r2SCAN predicts that CoPdAs (space group P4/nmm) has an unscreened Drude plasma energy of 2.74 eV, a minimum unscreened plasma energy over polarizations of 2.33 eV, a lowest plasmon energy ħω_pl of 17.75 eV, a solar absorptance at zero transmittance of 47 %, a luminous transmittance of a 10 nm thick film of 27 % and a hyperbolic bandwidth of 0.00 eV.

r2SCAN gives Hf4NbSn3 (space group I4/mcm) an unscreened Drude plasma energy of 2.61 eV, a minimum unscreened plasma energy over polarizations of 1.95 eV, a lowest plasmon energy ħω_pl of 17.35 eV, a solar absorptance at zero transmittance of 49 %, a luminous transmittance of a 10 nm thick film of 29 % and a hyperbolic bandwidth of 0.00 eV.

r2SCAN predicts that Ti₂PdCu₂ (space group P4/nmm) has an unscreened Drude plasma energy of 3.16 eV, a minimum unscreened plasma energy over polarizations of 1.17 eV, a lowest plasmon energy ħω_pl of 13.11 eV, a solar absorptance at zero transmittance of 46 %, a luminous transmittance of a 10 nm thick film of 24 % and a hyperbolic bandwidth of 0.00 eV.

r2SCAN gives Zr₂Ta₃Ir (space group P6₃/mmc) an unscreened Drude plasma energy of 3.30 eV, a minimum unscreened plasma energy over polarizations of 3.18 eV, a lowest plasmon energy ħω_pl of 19.40 eV, a LSPR quality factor −ε′/ε″ (λ = 633 nm) of 0.14, a solar absorptance at zero transmittance of 40 % and a luminous transmittance of a 10 nm thick film of 18 %.

r2SCAN gives Cu₂PtS₄ (space group Imma) an unscreened Drude plasma energy of 2.18 eV, a minimum unscreened plasma energy over polarizations of 1.62 eV, a lowest plasmon energy ħω_pl of 20.89 eV, a solar absorptance at zero transmittance of 57 %, a luminous transmittance of a 10 nm thick film of 32 % and a hyperbolic bandwidth of 0.00 eV.

r2SCAN predicts that Y₃AgIn₂ (space group P4/mmm) has an unscreened Drude plasma energy of 3.38 eV, a minimum unscreened plasma energy over polarizations of 3.13 eV, a lowest plasmon energy ħω_pl of 12.13 eV, a LSPR quality factor −ε′/ε″ (λ = 633 nm) of 0.03, a solar absorptance at zero transmittance of 44 % and a luminous transmittance of a 10 nm thick film of 22 %.

r2SCAN predicts that ScCu₂Au (space group I4/mmm) has an unscreened Drude plasma energy of 5.25 eV, a minimum unscreened plasma energy over polarizations of 4.03 eV, a lowest plasmon energy ħω_pl of 12.77 eV, a LSPR quality factor −ε′/ε″ (λ = 633 nm) of 0.07, a solar absorptance at zero transmittance of 44 % and a luminous transmittance of a 10 nm thick film of 35 %.

r2SCAN gives MgSi (space group Pnma) an unscreened Drude plasma energy of 3.21 eV, a minimum unscreened plasma energy over polarizations of 2.50 eV, a lowest plasmon energy ħω_pl of 15.17 eV, a solar absorptance at zero transmittance of 47 %, a luminous transmittance of a 10 nm thick film of 16 % and a hyperbolic bandwidth of 0.08 eV.

r2SCAN gives Ti₄CoRh₃ (space group P4/mmm) an unscreened Drude plasma energy of 4.01 eV, a minimum unscreened plasma energy over polarizations of 2.96 eV, a lowest plasmon energy ħω_pl of 11.80 eV, a solar absorptance at zero transmittance of 43 %, a luminous transmittance of a 10 nm thick film of 27 % and a hyperbolic bandwidth of 0.00 eV.

r2SCAN predicts that La₃Ag₇Si₄ (space group C2/m) has an unscreened Drude plasma energy of 2.68 eV, a minimum unscreened plasma energy over polarizations of 2.04 eV, a lowest plasmon energy ħω_pl of 12.76 eV, a solar absorptance at zero transmittance of 46 %, a luminous transmittance of a 10 nm thick film of 25 % and a hyperbolic bandwidth of 0.00 eV.

r2SCAN predicts that La2Pd4SnP3 (space group P-4m2) has an unscreened Drude plasma energy of 2.98 eV, a minimum unscreened plasma energy over polarizations of 1.76 eV, a lowest plasmon energy ħω_pl of 13.80 eV, a solar absorptance at zero transmittance of 49 %, a luminous transmittance of a 10 nm thick film of 29 % and a hyperbolic bandwidth of 0.00 eV.

r2SCAN gives ordered Ta₀.₈Nb₀.₂Rh (space group P4/mmm) an unscreened Drude plasma energy of 7.11 eV, a minimum unscreened plasma energy over polarizations of 6.83 eV, a lowest plasmon energy ħω_pl of 10.19 eV, a solar absorptance at zero transmittance of 35 %, a luminous transmittance of a 10 nm thick film of 14 % and a hyperbolic bandwidth of 0.00 eV.